Simulation summary

Bi2TeF4 (R3m) was studied in rev-vdW-DF2, where its calculated least direct gap equals 1.86 eV.

Within HSE06, ZrIBr (R3m, no. 160) is found to have a calculated least direct gap of 1.75 eV.